formula & space group & method & remark & result \\
\hline
YSc3O6 & P21/m & r2SCAN+rVV10 & - & unit cell volume (Z = 2) 228.4 Å³; volume per atom 11.42 Å³ \\
UFeSe3 & Cmcm & LDA & doubtful & unit cell volume 356.8 Å³; number of atoms in the cell 20 \\
LiCa2AgF6 & R3 & r²SCAN & - & unit cell volume (hexagonal axes, Z = 3) 422.3 Å³; volume per atom 14.08 Å³ \\
Cd3 Ge1 Se5 & C222$_1$ & r2SCAN+rVV10 & - & unit cell volume 1003 Å³; number of atoms in the cell 36; volume per atom 27.86 Å³ \\